DFT results

formula & symmetry & case & method & remark & result \\
\hline
Zr$_5$Ge$_3$ contact to AlGaAs$_2$ (110) & - & - & r2SCAN with HSE06 band edges & this method failed its lab check & electron barrier 0.67 eV; hole barrier 1.07 eV \\
ZnNiSnO4 & Imma & - & r2SCAN+U & - & formation energy -1.7 eV per atom \\
monoclinic Ra$_2$SrAl$_2$As$_4$ & C2/m, No. 12 & with the lattice vectors of Ba$_2$SrAl$_2$As$_4$ & HSE06 & - & calculated band gap 0.7 eV \\
orthorhombic W$_2$C (010)/α-Mg$_3$Sb$_2$ (0001) & - & - & r2SCAN+rVV10 with HSE06 band edges & this method failed a lab check: a barrier's change between two metals on one substrate & electron barrier 0.125 eV; hole barrier 0.393 eV \\
Si$_{0.5625}$Ge$_{0.3125}$Sn$_{0.125}$/Ge$_{0.875}$Si$_{0.125}$ interface on a (001) Ge substrate & - & - & HSE06+SOC & - & electron barrier from the first layer into the second 0.249 eV; hole barrier from the first layer into the second -0.205 eV; calculated first layer's gap 0.767 eV; calculated second layer's gap 0.811 eV \\
C10H8Br2F2N2Pd & P-1 & at 0.5 GPa & HSEsol & - & calculated smallest direct gap 3.472 eV \\
pyrochlore yttrium pyrogermanate & Fd$\bar{3}$m, No. 227 & zirconium on the yttrium site (Zr$_\text{Y}$) & r2SCAN with HSE06 band edges & further charges may be stable & emission width at 300 K (hole capture at charge 0) 0.64 eV \\
Sr2AlUO6 & Fm-3m & - & r2SCAN+U & - & nearest neighbours (Al–O) 1.91 Å; nearest neighbours (U–O) 2.13 Å; nearest neighbours (Sr–O) 2.86 Å \\
tetragonal Y$_2$PdZn & P4/mmm, No. 123 & - & r²SCAN & - & density 6.591 g/cm³; mean distance to the nearest neighbour 3.045 Å; lattice constant a 3.545 Å; lattice constant c 7.008 Å; mean distance from the Pd site to its 8 nearest neighbours 3.031 Å \\
orthorhombic EuCr$_2$B$_6$ & Immm, No. 71 & recoil-free γ-ray resonance absorption by europium-151 & r²SCAN & - & isomer shift against EuF3 (Eu) -5.2 mm/s; quadrupole coupling (Eu) -13.31 mm/s; field gradient Vzz (Eu) -10.6 ×10²¹ V/m²; field gradient's asymmetry (Eu) 0.92 \\
triclinic Bi$_8$MoSb$_3$S$_{16}$Br$_4$ & P$\bar{1}$, No. 2 & - & r2SCAN+rVV10 & - & shear modulus 27 GPa; Young's modulus 67 GPa \\
tetragonal MnAl$_2$Po$_4$ & I$\bar{4}$2m, No. 121 & - & r2SCAN+rVV10 & - & electron effective mass 0.13 electron masses \\
orthorhombic Ca$_2$Au$_3$Ge & Pmm2, No. 25 & - & r²SCAN & - & volume 22 Å³ per atom \\
Zr3Zn2In & P4/mmm & - & r²SCAN & - & quadrupole coupling size (In) 206 MHz; highest NQR line (In) 34.4 MHz \\
monoclinic TaPt$_5$ & P2/m, No. 10 & - & optPBE-vdW & - & density of states within about 0.4 eV of the Fermi level 0.745 states/eV per atom \\
Ba2ZrOSe3 & Immm & - & r2SCAN+rVV10 & - & mean Bader charge (Ba) 1.46 e; mean Bader charge (Zr) 2.32 e; mean Bader charge (O) -1.32 e; mean Bader charge (Se) -1.30 e \\